- MnPbSr₂O₆ [P2₁/c]: r2SCAN+U site-resolved magnetic moment (Mn) 2.68 Bohr magnetons
- Ni3RhPt3 [R-3]: r2SCAN site-resolved magnetic moment (Ni) 1.00 Bohr magnetons, site-resolved magnetic moment (Rh) 0.97 Bohr magnetons, site-resolved magnetic moment (Pt) 0.40 Bohr magnetons
- C₁₆H₂₀MnN₂O₁₈ [P1̄]: r2SCAN+U+rVV10 site-resolved magnetic moment (Mn) 4.26 Bohr magnetons
- PdMn₃O₈ [R3̄m]: r2SCAN+U+rVV10 site-resolved magnetic moment (Mn) 2.72 Bohr magnetons
- NiMn4O8 [C2/m]: r2SCAN+U site-resolved magnetic moment (Ni) 1.45 Bohr magnetons
- KLiUSe3 [P21/m]: r2SCAN+rVV10 site-resolved magnetic moment (U) 1.98 Bohr magnetons
- Zn₈Cr [I4/mmm]: r2SCAN site-resolved magnetic moment (Cr) 3.43 Bohr magnetons
- La₂CaN [P3̄m1]: r2SCAN+rVV10 site-resolved magnetic moment (Ca) 0.09 Bohr magnetons, site-resolved magnetic moment (La) 0.08 Bohr magnetons